Fr$_{2}$MnFe(CN)$_{6}$ in Fm$\bar{3}$m, No. 225 by DFT-r2SCAN => N$_{V}$ (300 K) 1.5e+21 per cm³, energy separation to the next valence band of the same spin 0.00 eV, absolute energy difference between the majority- and minority-spin VBMs 0.78 eV